DFT results

| crystal | space group | method | formation enthalpy [eV atom⁻¹] |
|---|---|---|---|
| rhombohedral K$_5$CuBi$_2$ | R$\bar{3}$m | PBEsol | -0.3 |